First-principles data

With r2SCAN+SOC, we obtain for CsCl2 in I4/mmm a cell volume V (12 atoms) of 473.3 Å³.

Calculations on TaV in P2_1/m with GGA-PBE yield a unit cell volume of 64.11 Å³ and a number of formula units Z of 2.

With r2SCAN+U+rVV10, we obtain for K3Na3CuBr8 in C2/m a unit cell volume of 917.7 Å³ and a number of formula units Z of 2.

Calculations on Li2B2O3F2 in P2_1 with r²SCAN yield a unit cell volume of 152.8 Å³, a number of atoms in the cell of 18 and a volume per atom of 8.490 Å³.

With r2SCAN+rVV10, we obtain for AgCu9Be5Si5Te20 in I-4 a unit-cell volume (Z = 2) of 1998 Å³.

Calculations on Ga2PN in P-4m2 with r²SCAN yield a unit cell volume (Z = 1) of 61.96 Å³.

With r2SCAN+rVV10, we obtain for Al3SbTe3 in P6_3mc a conventional cell volume of 433.9 Å³, a number of atoms in the cell of 14 and a volume per atom of 30.99 Å³.

Calculations on Al5As3P2 in R3m with PBE0 yield a unit cell volume (hexagonal axes) of 657.2 Å³, a number of formula units Z of 3 and a volume per atom of 21.91 Å³.

With PET-OMat-S (machine-learned potential), we obtain for Zr3Pt2Si4 in C2/m a cell volume of 303.6 Å³ and a number of formula units Z of 2.

Calculations on GaAl2 in Immm with PET-OMAD-S (machine-learned potential) yield a volume of the unit cell of 98.92 Å³ and a number of formula units Z of 2.

Calculations on SiH in P-3m1 with LDA yield a unit cell volume of 59.33 Å³ and a number of atoms in the cell of 4.

With PET-OMat-S (machine-learned potential), we obtain for ZrRh2Ag in P4/mmm a unit cell volume of 65.13 Å³, a number of atoms in the cell of 4 and a volume per atom of 16.28 Å³.

Calculations on MgPt in P4/mmm with r²SCAN yield a volume of the unit cell (Z = 1) of 30.92 Å³.

With rVV10, we obtain for AuAlF5 in P4/n a volume of the unit cell (Z = 2) of 205.1 Å³.

With SCAN+rVV10, we obtain for Se (selenium) in P4_2/mnm (remark: doubtful: the k-mesh, or the interpolation on it, may be too coarse) a unit cell volume (4 atoms) of 106.7 Å³.

With MACE-MPA-0 (machine-learned potential), we obtain for InAgOTe in P3m1 (remark: doubtful: it relaxed to a cell whose proportions differ from the given one's by over 8%) a volume of the unit cell of 89.80 Å³ and a number of atoms in the cell of 4.

With r²SCAN, we obtain for Sc6Pt5Sn in P2/m a volume of the conventional unit cell (12 atoms) of 221.5 Å³.

Calculations on ThSnF6 in P2_1/m with r2SCAN+rVV10 yield a volume of the unit cell (Z = 2) of 223.8 Å³.

Calculations on Ca5Co3Si4O16 in P-1 with r2SCAN+U yield a unit cell volume (Z = 1) of 353.1 Å³.

Calculations on C12H7NO3 in P-1 with HSE06+D3 yield a unit-cell volume (46 atoms) of 459.4 Å³.

Calculations on TaW3N6 in Pmn2_1 with r²SCAN yield a unit-cell volume of 210.6 Å³ and a number of formula units Z of 2.

With optB88-vdW, we obtain for ZnSn2 in Fm-3m a cell volume of 310.5 Å³ and a number of atoms in the cell of 12.

Calculations on TiNi4 in R-3m with BEEF-vdW yield a cell volume (hexagonal axes) of 180.7 Å³ and a number of atoms in the cell of 15.

With SevenNet-l3i5 (machine-learned potential), we obtain for Pt2NiSi6 in Immm a cell volume of 274.7 Å³ and a number of formula units Z of 2.

Calculations on Cs2ReI6 in Fm-3m with r2SCAN+rVV10 yield a conventional cell volume of 1481 Å³ and a number of formula units Z of 4.

Calculations on AlGaSb2O8 in P2 with PET-OMat-S (machine-learned potential) yield a cell volume V of 128.3 Å³ and a number of formula units Z of 1.

With r2SCAN+rVV10, we obtain for ZnSnO3 (zinc metastannate) in R32 a unit-cell volume (hexagonal axes) of 338.1 Å³, a number of formula units Z of 6 and a volume per atom of 11.27 Å³.

Calculations on Ti3In in Pm-3m with PET-OMat-S (machine-learned potential) yield a conventional cell volume of 72.33 Å³ and a number of formula units Z of 1.

Calculations on Mg2InGa3O8 in R-3m with PET-OMAD-S (machine-learned potential) yield a unit-cell volume (hexagonal axes) of 464.2 Å³ and a number of formula units Z of 3.

With GGA-PBEsol, we obtain for Ta8V in I4/mmm a cell volume of 309.5 Å³ and a number of formula units Z of 2.

Calculations on Pd3CuO in Pm-3m with GGA-PBEsol yield a cell volume (5 atoms) of 67.98 Å³.

With r2SCAN+SOC, we obtain for CsGeSbI6 in P312 a volume of the conventional unit cell of 456.9 Å³ and a number of atoms in the cell of 9.